DFT results

At the DFT-PBE level, alpha-NaFeO2-type potassium bismuth disulfide shows a volume of the unit cell (hexagonal axes, 12 atoms) of 334.5 Å³.
According to WC, Au6InAl (P4/mmm) has a volume of the unit cell (8 atoms) of 138.5 Å³.